DFT results

## Br2 Cd2 Cl4 K1 Rb1 (space group I4/mmm)
GGA-PBEsol results
remark: doubtful: the cell and its end members may not have kept one structure
energy relative to the composition-weighted average of KCdCl2Br and RbCdCl2Br in their P4/mmm forms: 0.095 meV per atom